When indium aluminum antimonide (InAl5Sb6) in Pm (under biaxial strain of +1% in the (001) plane) is calculated with GGA-PBEsol, the longest Sb bond length in the first coordination shell is 2.808 Å and the lattice strain perpendicular to the (001) planes is -0.575 %.